compound & symmetry & theory & result \\
\hline
KMnF4·H2O & C2/c & r²SCAN+U & E$_{hull}$ 3 meV atom⁻¹; ρ 2.93 g/cc \\
Na$_3$YI$_6$ & #5 & r²SCAN+rVV10 & E$_{hull}$ 9 meV atom⁻¹; cohesive energy of the solid 3.17 eV atom⁻¹; ρ 4.08 g/cc; ΔH$_f$ (incl. SOC) -1.507 eV atom⁻¹ \\
MgAl2Se4 & R-3m & r²SCAN+rVV10 & E$_{hull}$ 23 meV atom⁻¹; cohesive energy of the solid 4.00 eV atom⁻¹; ρ 3.90 g/cc \\
Mg7SiN6 & Ibam & r2SCAN meta-GGA & E$_{hull}$ 83 meV atom⁻¹; cohesive energy of the solid 4.21 eV atom⁻¹; ρ 2.96 g/cc \\